v2-sregTM run on Hf3ZrCN3 (P3m1) finished: near-Fermi-level density of states (DOS, window half-width ≈ 0.2 eV) = 0.248 states/eV per atom
PBEsol run on Ti2Ru2In (P4/mbm), on the lattice of Ti2Ni2In finished: near-Fermi-level density of states (DOS, window half-width ≈ 0.2 eV) = 0.946 states/eV per atom
PBEsol run on Ru3AlCo3 (R3m), -3.6% uniaxial strain along [0001], other dimensions held (remark: not the ground state) finished: near-Fermi-level density of states (DOS, window half-width ≈ 0.2 eV) = 1.187 states/eV per atom, spin polarization near the Fermi level = -15.80 %, highest spin moment of any atom = 1.473 μB, energy relative to the unstrained structure = 26.43 meV atom⁻¹, σ (uniaxial, tension positive) = -20.00 GPa
PBEsol run on PtCu2 (P-3m1) finished: near-Fermi-level density of states (DOS, window half-width ≈ 0.2 eV) = 0.347 states/eV per atom, average electron speed at the Fermi level = 8.453 10⁵ m/s
LDA run on Ba2PtO2F2 (I4/mmm), -1.2% biaxial strain in the (110) plane finished: near-Fermi-level density of states (DOS, window half-width ≈ 0.2 eV) = 0.466 states/eV per atom
r²SCAN run on hcp cadmium metal, at 3 GPa finished: near-Fermi-level density of states (DOS, window half-width ≈ 0.2 eV) = 0.242 states/eV per atom
AM05 run on CaMgGa3 (I-4m2) finished: near-Fermi-level density of states (DOS, window half-width ≈ 0.2 eV) = 0.242 states/eV per atom
r²SCAN+rVV10 run on Zr2SnS4Te2 (Cm) finished: near-Fermi-level density of states (DOS, window half-width ≈ 0.2 eV) = 0.196 states/eV per atom
HSE06 run on HfZrCB (P4/mmm) finished: near-Fermi-level density of states (DOS, window half-width ≈ 0.2 eV) = 0.281 states/eV per atom, average electron speed at the Fermi level = 8.616 10⁵ m/s
HSE12 run on SrMgPtGe2 (I-4m2), +1.5% biaxial strain in the (001) plane finished: near-Fermi-level density of states (DOS, window half-width ≈ 0.2 eV) = 0.256 states/eV per atom, energy relative to the unstrained structure = 3.963 meV atom⁻¹, mean in-plane normal stress in the tension-positive convention = 2.030 GPa
AM05 run on Y2Rh2Co (Immm), at 15 GPa finished: near-Fermi-level density of states (DOS, window half-width ≈ 0.2 eV) = 0.982 states/eV per atom, spin polarization near the Fermi level = -46.45 %, highest spin moment of any atom = 0.869 μB
MS-B86bl run on MgZrPdCd (F-43m) finished: near-Fermi-level density of states (DOS, window half-width ≈ 0.2 eV) = 0.511 states/eV per atom, average electron speed at the Fermi level = 4.390 10⁵ m/s
HSE06 run on CaLaPdAg (Amm2) finished: near-Fermi-level density of states (DOS, window half-width ≈ 0.2 eV) = 0.565 states/eV per atom, average electron speed at the Fermi level = 4.559 10⁵ m/s
rVV10 run on PtNb2S4Se2 (C2/m), +1.2% biaxial strain in the (010) plane finished: near-Fermi-level density of states (DOS, window half-width ≈ 0.2 eV) = 0.190 states/eV per atom, energy relative to the unstrained structure = 2.062 meV atom⁻¹, mean in-plane normal stress in the tension-positive convention = 1.269 GPa
rSCAN run on B2 ruthenium aluminide, +1% biaxial strain in the (110) plane, other dimensions held finished: near-Fermi-level density of states (DOS, window half-width ≈ 0.2 eV) = 0.787 states/eV per atom, average electron speed at the Fermi level = 5.629 10⁵ m/s
BLYP run on PdPtB (P2/m), +0.75% biaxial strain in the (001) plane finished: near-Fermi-level density of states (DOS, window half-width ≈ 0.2 eV) = 0.273 states/eV per atom
r²SCAN run on Sr5Al (R32), on the lattice of Sr5Mg (remark: doubtful: the average over energy may be far from the value at the Fermi level itself, and can even change the other way) finished: near-Fermi-level density of states (DOS, window half-width ≈ 0.2 eV) = 1.175 states/eV per atom
BEEF-vdW run on VSnS4 (Pmn2_1), two-dimensional (2D) nanosheet, 2 layers (remark: doubtful: the cells may differ in a second way, such as a distortion that only some of them made, so their differences needn't come from the stated change) finished: near-Fermi-level density of states (DOS, window half-width ≈ 0.2 eV) = 0.393 states/eV per atom
r²SCAN run on Fe5Rh (C2/m) finished: near-Fermi-level density of states (DOS, window half-width ≈ 0.2 eV) = 0.479 states/eV per atom, spin polarization near the Fermi level = -48.24 %, highest spin moment of any atom = 2.965 μB
PBEsol run on NiRhPdGa (F-43m) finished: near-Fermi-level density of states (DOS, window half-width ≈ 0.2 eV) = 1.146 states/eV per atom, average electron speed at the Fermi level = 1.722 10⁵ m/s, spin polarization near the Fermi level = -61.16 %, highest spin moment of any atom = 0.541 μB, E_MCA (positive: easy axis, negative: easy plane) = 0.000 meV atom⁻¹, uniaxial magnetocrystalline anisotropy constant Ku (positive for easy axis) = 0.000 MJ/m³
PBEsol run on ScPdCu3Ni (R3m), +0.5% biaxial strain in the (0001) plane finished: near-Fermi-level density of states (DOS, window half-width ≈ 0.2 eV) = 0.436 states/eV per atom, energy relative to the unstrained structure = 0.536 meV atom⁻¹, mean in-plane normal stress in the tension-positive convention = 1.361 GPa
WC run on RuRh2Pt (I-4m2), +1.5% uniaxial strain along [001] finished: near-Fermi-level density of states (DOS, window half-width ≈ 0.2 eV) = 1.198 states/eV per atom, average electron speed at the Fermi level = 4.455 10⁵ m/s, energy relative to the unstrained structure = 3.081 meV atom⁻¹, σ (uniaxial, tension positive) = 4.973 GPa
rMS-RPBEl run on TiPtHg (P4/nmm), +1.2% shear strain between [100] and [001] finished: near-Fermi-level density of states (DOS, window half-width ≈ 0.2 eV) = 0.791 states/eV per atom, energy relative to the unstrained structure = 0.209 meV atom⁻¹, stress in shear = 0.339 GPa
HSE06 run on Co4Cu (R-3m) finished: near-Fermi-level density of states (DOS, window half-width ≈ 0.2 eV) = 0.414 states/eV per atom, spin polarization near the Fermi level = -51.96 %, highest spin moment of any atom = 2.052 μB